Calculated properties

## UNp2F11 (Ibam)
r2SCAN+U results
computed electronic band gap: 0.00 eV

## TiSbSe3 (Pnma)
r2SCAN+rVV10 results
computed electronic band gap: 0.00 eV

## Fr2MoOCl5 (I4mm)
HSE06 results
computed electronic band gap: 2.92 eV

## Y6AuZn2 (Immm)
r2SCAN results
computed electronic band gap: 0.00 eV